{"compound": "NiPtF6", "space_group": "P-31c", "system": "at 300 K", "method": "r²SCAN+U", "median phonon mean free path for heat conduction [nm]": 35, "median phonon group velocity (heat-carrying modes) [km/s]": 2.3, "median relaxation time of heat-carrying phonons [ps]": 15}
{"compound": "VCaSi2O6", "space_group": "C2/c", "system": "T/K = 600", "method": "r²SCAN+U", "median phonon mean free path for heat conduction [nm]": 8.4, "median phonon group velocity (heat-carrying modes) [km/s]": 3.7, "median relaxation time of heat-carrying phonons [ps]": 2.2}
{"compound": "Ni9ZnO10", "space_group": "P-1", "system": "T/K = 300", "method": "r²SCAN+U", "median phonon mean free path for heat conduction [nm]": 88, "median phonon group velocity (heat-carrying modes) [km/s]": 3.6, "median relaxation time of heat-carrying phonons [ps]": 22}
{"compound": "U2NiO6", "space_group": "P321", "system": "T/K = 600", "method": "r²SCAN+U", "median phonon mean free path for heat conduction [nm]": 26, "median phonon group velocity (heat-carrying modes) [km/s]": 2.3, "median relaxation time of heat-carrying phonons [ps]": 9.5}